First-principles data

formula; space group; method; remark; total spin moment [μB/formula unit]
Mn4C; Pm-3m; BEEF-vdW; -; 9.74
AlFeLa₂C; P4/mmm, tetragonal; LDA+SOC; -; 0.12
Zr3TiNi2; Fmm2; DFT-r2SCAN; -; 0.71
CrK₂SiO₅; Pmmn, orthorhombic; PBE+U; another spin order may be lower; 2.00
Mn₂PbO₆; P3̄1m, trigonal; DFT-HSE06; not the ground state; 6.00
Ni₂CoMn; Pmmm, orthorhombic; DFT-PBE; another spin order may be lower; 6.17
Co9PtAl5Te2; I4mm; DFT-r2SCAN; the magnetic order is undecided; 8.04
Al₂Ni₂O₅; C2/m, monoclinic; DFT-r2SCAN; -; 0.00
MoNb₂Te₄Se₂; R3m, rhombohedral; r2SCAN+rVV10; -; 0.01
CrTiSr₂O₆; P4/mmm, tetragonal; DFT-PBE; other calculations of this phase find no net moment; 2.0
W₄Ta₈AsS₂₃; Cm, monoclinic; DFT-r2SCAN; -; 0.00
NaBaTeF; P4/nmm; r2SCAN+rVV10; -; 0.00
PtU₂C₂; I4/mmm, tetragonal; DFT-PBEsol; -; 2.36
Zn₃Th; P6₃/mmc, hexagonal; DFT-r2SCAN; -; 0.00
Sn₃Np; P4/mmm, tetragonal; PBEsol+SOC; -; 0.00
HfAg₂Se₃; C2/m, monoclinic; r2SCAN+rVV10; -; 0.00
AlMoB₂O₆; R3̄, rhombohedral; r2SCAN+U; -; 0.00
NaMo2O5; C2/m; r2SCANh; -; 0.00
La4Fe4AlGa; C2; DFT-HSE06; another spin order may be lower; 9.75
CoGa2; P4/mmm; DFT-r2SCAN; the magnetic order is undecided; 0.07
MnCoBe₂O₄; Pc, monoclinic; r2SCAN+U; -; 0.00
BeK₄P₂; R3̄m, rhombohedral; r2SCAN+rVV10; -; 0.00
Ni₃LiO₆; R3, rhombohedral; r2SCAN+U; -; 3.0
Pb₂RaP₂; R3̄m, rhombohedral; DFT-r2SCAN; -; 0.00
BeClF; P2₁/c, monoclinic; r2SCANh; -; 0.00
RhCoLi₂S₄; P2/m, monoclinic; DFT-r2SCAN; -; 0.00
inverse trirutile MoCr₂O₆; -; r2SCAN+U; -; 0.00
Ga₅O₆; C2/m, monoclinic; DFT-r2SCAN; -; 0.00
Re₂TaSi; Fm3̄m, cubic; DFT-r2SCAN; -; 0.00
VWNbTaS₈; Pmm2, orthorhombic; r2SCAN+D3(BJ); "doubtful; another spin order may be lower"; 2.35
BiIrRhSb; P3m1, trigonal; DFT-PBEsol; -; 0.00
SnGe4Si3; I-42m; DFT-r2SCAN; -; 0.00